DFT results

Q: What does r2SCAN meta-GGA give for Ag2PdO2 (Immm)?
A: The unit cell volume (Z = 2) is 136.4 Å³ and the volume per atom is 13.64 Å³.

Task: estimate the r²SCAN+U result for bismuth cobaltite (Cc, no. 9).
Answer: unit cell volume 244.8 Å³, number of atoms in the cell 20 and volume per atom 12.24 Å³

Task: estimate the PET-OMat-S (machine-learned potential) result for RhCo$_{4}$Ni (P3m1, no. 156).
Answer: unit cell volume 69.34 Å³, number of formula units Z 1 and volume per atom 11.56 Å³

Task: estimate the r2SCAN meta-GGA result for Sn2Ge3 (R3m).
Answer: unit cell volume (hexagonal axes) 829.1 Å³, number of formula units Z 6 and volume per atom 27.64 Å³

Q: What does DFT-LDA give for NiPdIn4 (P4/mmm)?
A: The unit cell volume is 118.1 Å³, the number of atoms in the cell is 6 and the volume per atom is 19.69 Å³.

Task: estimate the PET-OMAD-S (machine-learned potential) result for Zn5Se2Te3 (I-4m2).
Answer: unit cell volume 513.3 Å³ and number of atoms in the cell 20

Q: What does DFT (PBEsol) give for HfSi$_{3}$O$_{8}$ (C2/m, no. 12)?
A: The unit cell volume (Z = 2) is 213.6 Å³.

Task: estimate the r2SCAN meta-GGA result for SrRuO3 (Pnma).
Answer: unit cell volume (20 atoms) 242.6 Å³

Q: What does HSE06 hybrid DFT give for Cd$_{4}$Hg$_{2}$Se$_{2}$TeS$_{3}$ (C2, no. 5)?
A: The unit cell volume (24 atoms) is 678.8 Å³.

Task: estimate the HSE06 hybrid DFT result for In$_{4}$RhCu (I422, no. 97).
Answer: unit cell volume 236.0 Å³ and number of atoms in the cell 12

Q: What does PBE0 give for cubic SrZrO3 (Pm-3m)?
A: The unit cell volume is 70.80 Å³, the number of atoms in the cell is 5 and the volume per atom is 14.16 Å³.

Q: What does HSE06 hybrid DFT give for AgGeSiP$_{3}$ (Cm, no. 8)?
A: The unit cell volume is 241.4 Å³, the number of formula units Z is 2 and the volume per atom is 20.12 Å³.